| compound | symmetry | method | electronic density of states at the Fermi level N(EF) [per eV per atom] |
|---|---|---|---|
| CaNi₄Ga₂ | No. 136 | r2SCAN | 0.58 |
| FePd3Pt4 | C2/m | r2SCAN | 0.85 |
| MoRh₄ | No. 87 | r2SCAN | 1.12 |
| BaCaLa₂Te₄ | No. 10 | r2SCAN+rVV10 | 0.51 |
| MnFe₂InC | No. 12 | r2SCAN | 0.38 |
| Ti₁₅Si₉C | No. 186 | r2SCAN | 0.58 |
| CuGa | No. 62 | r2SCAN | 0.22 |
| La2Zn7Al | P-4m2 | r2SCAN | 0.56 |